compound; symmetry; system; method; remark; result
CuTaHf; P4/mmm; -; PET-OMat-S (machine-learned potential); -; volume 17.5 Å³ per atom
Ir6RuCo; P4/mmm; -; DFT-r2SCAN; -; "log moment slope with log volume 1.22; hydrostatic bulk modulus 343 GPa"
GaOsNbMg; F-43m; Mössbauer hyperfine parameters of 189Os; DFT-r2SCAN; -; "isomer shift against a source of ¹⁸⁹Ir (Os) -0.33 mm/s; quadrupole coupling (Os) 0.00 mm/s"
Mn2Ni2SiAs; R3m; double counting: fixed, kelvin: 600; r2SCAN+DMFT at 600 K with a fixed double counting, paramagnetic; -; "paramagnet's gap by DMFT 0.0 eV; paramagnet's largest lasting local moment along one axis by DMFT 3.35 μB; largest instantaneous local moment along one axis by DMFT 3.57 μB"
InLuYO2; I4mm; -; MACE-MPA-0 (machine-learned potential); -; "elastic constant C44 6.01 GPa; Poisson's ratio (Hill average) 0.331; longitudinal speed of sound in a polycrystal 3.461 km/s; transverse speed of sound in a polycrystal 1.740 km/s; elastic Debye temperature 212.6 K"
BiLaSrBaO6; Pc; -; DFT-r2SCAN; -; "bulk over shear modulus 2.44; longitudinal sound speed 4.96 km/s; transverse sound speed 2.55 km/s; mean sound speed 2.86 km/s; Debye temperature 335 K; minimum lattice thermal conductivity 0.87 W/(m K)"
MgTe2O5; Pbcn; N atom occupying an O lattice site, 4c position, (x, y, z) = (0, 0.44, 0.25), growth chemical potentials minimizing the defect's E_form; r2SCAN with HSE06 band edges; further charges may be stable; formation energy with Fermi level in mid gap 2.42 eV
WLaB4; Pbam; -; r2SCAN shifted to the HSE06 gap; -; "calculated onset above band gap 0.15 eV; onset of direct absorption at 10 per μm 0.95 eV; direct absorption at 589 nm 45 per μm; efficiency of an ideal solar cell 0.5 μm thick by direct absorption 10.4 %"
In3AlTe4; I422; -; DFT-r2SCAN; -; formation energy -0.23 eV per atom
TlSbSe; Cm; -; LAK; -; calculated band gap 0.30 eV
MgRa2Br6; P2_1/c; -; r2SCAN+rVV10; -; formation energy -2.24 eV per atom
RuNiLa2O6; R-3; -; DFT-HSE06; -; calculated least direct gap 2.07 eV
HfNaKO3; C2/c; -; DFT-r2SCAN; -; "energy above hull 60 meV/atom; cohesive energy 5.55 eV/atom; density 5.01 g/cm³; formation energy with spin-orbit coupling -2.743 eV/atom"
Ru15ZnSi16; Fm-3m; -; DFT-PBEsol; -; density of states within about 0.4 eV of the Fermi level 0.226 states/eV per atom
Al3Fe4; I4/mmm; +4.5% axial strain in the [001] direction; PET-OMat-S (machine-learned potential); without LO-TO splitting; highest zone-center phonon frequency 345 cm⁻¹
Zr3O (0001) on top of MgO (100); -; -; r2SCAN+rVV10; -; "shortest distance across 2.30 Å; interface dipole 2.63 eV"
ScAl3C3 (0001)/Si (111) interface; -; -; r2SCAN+rVV10 with HSE06 band edges; -; "valence offset (film less substrate) 0.62 eV; conduction offset (film less substrate) 0.24 eV"
Nb2Lu2O7; Fd-3m; -; DFT-r2SCAN; -; volume 12.0 Å³ per atom
Mo7V; R-3m; neutral antisite vanadium on the Mo sublattice (site 2 of 3), 32-atom supercell; vdW-DF2; -; density of states within about 0.4 eV of the Fermi level 0.592 states/eV per atom
TaHoO4; C2/c; native Ta interstitial; DD-RSH-CAM; "further charges may be stable; 4f levels left out"; "transition level above valence band (+5/+3) 3.73 eV; transition level below conduction band (+5/+3) 3.24 eV; transition level above valence band (+3/+1) 4.42 eV; transition level below conduction band (+3/+1) 2.56 eV; transition level above valence band (+1/0) 5.19 eV; transition level below conduction band (+1/0) 1.79 eV"
NiAs-type TiSe; -; Al atom occupying a Ti lattice site, 1-in-18 replacement; DFT-HSE06; doubtful: the cells may differ in a second way, such as a distortion that only some of them made, so their differences needn't come from the stated change; density of states within about 0.4 eV of the Fermi level 0.493 states/eV per atom
Sr3SbO6; R-3; -; DFT-r2SCAN; -; "log moment slope with log volume 0.14; hydrostatic bulk modulus 92.0 GPa"
Pu2Li3Cl8; P-1; -; DFT-HSE06; -; calculated band gap 0.42 eV
BiRh4Ba2Sb3; P-4m2; -; DFT-r2SCAN; -; resistivity times mean free path along worst axis 67.5 ×10⁻¹⁶ Ω m²